1. Ag<sub>3</sub>Au<sub>4</sub>Sn<sub>2</sub> (#2): DFT-r2SCAN energy above hull 63 meV/atom, cohesive energy 3.24 eV/atom, states at Fermi level 0.23 per eV per atom, unenhanced Sommerfeld coefficient 4.77 mJ/(mol K²), density 13.21 g/cm³, formation energy with spin-orbit coupling -0.026 eV/atom
2. Sc<sub>3</sub>Ru<sub>3</sub>GeSi<sub>2</sub> (#189): DFT-r2SCAN energy above hull 97 meV/atom, cohesive energy 5.77 eV/atom, states at Fermi level 0.30 per eV per atom, unenhanced Sommerfeld coefficient 6.30 mJ/(mol K²), density 6.65 g/cm³
3. Sr2MnO4 (I4/mmm): r2SCAN+U isochoric heat capacity (50 K) 18.9 J/(mol K), isochoric heat capacity (100 K) 60.2 J/(mol K), isochoric heat capacity (200 K) 115.5 J/(mol K), isochoric heat capacity (298 K) 141.4 J/(mol K), isochoric heat capacity (600 K) 164.5 J/(mol K), isochoric heat capacity (1000 K) 170.8 J/(mol K)
4. Ag<sub>2</sub>Cr<sub>2</sub>TiS<sub>6</sub> (#162): DFT-r2SCAN isochoric heat capacity (50 K) 72 J/(mol K), isochoric heat capacity (100 K) 146 J/(mol K), isochoric heat capacity (200 K) 224 J/(mol K), isochoric heat capacity (298 K) 250 J/(mol K), isochoric heat capacity (600 K) 267 J/(mol K), isochoric heat capacity (1000 K) 272 J/(mol K)
5. Lu<sub>2</sub>Se<sub>3</sub> (#12): DFT-r2SCAN lowest optical phonon at the zone centre (negative if imaginary) 52.46 cm⁻¹, mean linear thermal expansion coefficient at 300 K 10.62 10⁻⁶/K, mean Grüneisen parameter at 300 K 1.034, heat capacity at constant pressure at 300 K 121.60 J/(mol K), entropy at 298.15 K 198.25 J/(mol K)
6. half-Heusler ZrIrAs (#216): r2SCAN, harmonic, at constant volume harmonic heat capacity at 298 K by r2SCAN 70.5 J/(mol K)
7. Mo6CoIr (Pm-3): PBEsol+DMFT electronic heat capacity coefficient γ 38.592 mJ/(mol K²)
8. V2PtS4Se2 (P3m1), on the lattice of Sn2PtS4Se2: PBEsol+DMFT electronic heat capacity coefficient γ 126.72 mJ/(mol K²)